MgHg3S4 (P-43m) / r²SCAN+rVV10 and r²SCAN / electron polaron coupling constant α: 0.655 / electron-polaron binding energy Eb: 15 meV / polaron mass for electrons: 0.11 m0 / Fröhlich electron-phonon coupling parameter for holes: 1.92 / hole polaron binding energy: 45 meV / polaron mass for holes: 1.5 m0
MgAu2F8 (P21/c) / r²SCAN / elastic stiffness C11: 67.4 GPa / elastic stiffness C12: 12.4 GPa / elastic stiffness C13: 20.1 GPa / elastic stiffness C22: 30.3 GPa / elastic stiffness C23: 11.4 GPa / elastic stiffness C33: 43.4 GPa
SrCeNi2P2 (P-3m1) / HSE / computed bandgap: 0.00 eV
Fe2Al5 (P63/mmc) / r²SCAN / shortest Fe–Al bond length: 2.36 Å
Ba2LaPtO6 (Fm-3m) / r²SCAN / free-carrier plasma energy without interband screening: 1.54 eV / first (lowest) plasmon energy: 0.76 eV / photon-energy span of the clear window above the plasmon: 0.64 eV / fraction of incident sunlight absorbed by an opaque specimen: 84 % / visible transmittance T_vis at a film thickness of 10 nm: 92 % / average interband ε₂ between 800 and 2500 nm: 0.71
PbCuScSeS2 (Cmcm) / r²SCAN shifted to the HSE06 gap / computed E_onset − Eg: 0.64 eV / threshold energy for direct absorption of 10 per micrometer: 2.77 eV / absorption coefficient at 589 nm from direct transitions: 0.80 per μm / η_max of an ideal 0.5 μm thick solar cell (direct transitions only): 12.7 %
AlHf6Ge13O38(AsO4) (P-1) / HSE / computed bandgap: 5.48 eV
K2Pa2UTe6 (C2/m) / HSE / computed bandgap: 0.00 eV
FeIrSb4C6O6F26 (P1) / r²SCAN+rVV10 / V/N: 15.0 Å³ per atom
Cs2LiPdF6 (C2/m) / r²SCAN shifted to the HSE06 gap / computed E_onset − Eg: 0.09 eV / threshold energy for direct absorption of 10 per micrometer: 5.83 eV / absorption coefficient at 589 nm from direct transitions: 0.00 per μm / η_max of an ideal 0.5 μm thick solar cell (direct transitions only): 1.7 %
HfPd2Bi (P4/mmm) / r²SCAN / wavelength of the dip in R(λ): 470 nm / dip reflectance: 47 %
ordered In0.8Al0.2P0.2As0.8 (Imm2) / evGW@r²SCAN / computed bandgap: 0.99 eV